Computed values

[HISS] (10-10) rhombohedral PdCoRh2Sc4 surface [R-3m, #166], thickness t = 5.2 Å: vacuum work function = 3.43 eV
[r²SCAN] Pt2AuIn4 [R-3m]: volume per atom = 21.7 Å³/atom
[HSE] 2H-moly disulfide [P63/mmc, #194], Mo vacancy defect neighboring interstitial H: binding energy E_b (isolated defects minus complex) for Vac_Mo⁻ + H_i⁺ ⇌ (Vac_Mo-H_i)⁰ = 1.65 eV, binding energy E_b (isolated defects minus complex) for Vac_Mo²⁻ + H_i⁺ ⇌ (Vac_Mo-H_i)⁻ = 2.09 eV, binding energy E_b (isolated defects minus complex) for Vac_Mo²⁻ + H_i⁰ ⇌ (Vac_Mo-H_i)²⁻ = 2.12 eV
[r2SCAN+D3(BJ)] CdY2Cu2 [P4/mbm]: E_form = -0.31 eV atom⁻¹
[DFT-LDA] tetragonal Sn2CdS3 [I4/mmm, #139], atomic ordering with I4/mmm symmetry: calculated E_g = 0.00 eV
[HSE] (1-11) triclinic C3H9AsN6O4 surface [P-1, #2], outermost layer H, subsurface O, from the bulk band edges: E_vac − E_VBM = 7.22 eV
[GGA-PBEsol] In2O3 [Cmc21], -3% biaxial strain in the (001) plane: CBM effective mass = 0.29 m0 [measured: unstrained In2O3 (Ia-3): electron mass = 0.3 m_e (density-of-states)]
[r²SCAN] LaAg6Al2 [P4/mmm]: Im ε_inter at ħω = 3 eV = 5.0, Im ε_inter at ħω = 5 eV = 6.7
[r²SCAN] trigonal Sn5AuGe [P3m1, #156]: volume per atom = 29.8 Å³/atom
[r2SCAN+rVV10] non-crystalline AsSbSe (atomic ratio As:Sb:Se = 20:34:46) (remark: a learned potential made the glass): volumetric mass density = 5.194 g/cm3, Young's modulus = 22.013 GPa, mean coordination number = 2.673, average bond distance = 2.621 Å, formation energy relative to the pure elements = -0.094 eV atom⁻¹
[r2SCAN+rVV10] hexagonal SrCuAs(10-10)/cubic MgRh2O4(100): work of separation = 2.55 J/m^2, shortest distance across the interface = 1.99 Å
[HSE] Li4US4 [C2/m]: calculated E_g = 2.51 eV